First-principles data

C14H10Br2N2 [P2_1/c, No. 14] by r2SCAN+rVV10 => electron effective mass along a 1.1 m0, electron effective mass along b 4.0 m0
SnSbS2Cl [P2_1/m, No. 11] by r2SCAN+rVV10 => electron effective mass along b 0.11 m0, electron effective mass along a 3.5 m0, out-of-plane (⊥ ab) electron effective mass m* 27 m0
CsRb2MnBr5 [I4/mcm] by r2SCAN+U+rVV10 => electron mass m* in the basal (ab) plane 3.9 m0, electron effective mass along c 3.7 m0
Y2Zr2O5S2 [I4/mmm, No. 139] by r2SCAN => electron mass m* in the basal (ab) plane 0.53 m0, electron effective mass along c 39 m0